DFT results

When V_Al in CuAu-ordered Ga0.5Al0.5As (P-4m2) is calculated with r2SCAN with HSE06 band edges (remark: further charges may be stable), the emission width at 300 K (hole capture at charge -3) is 0.19 eV.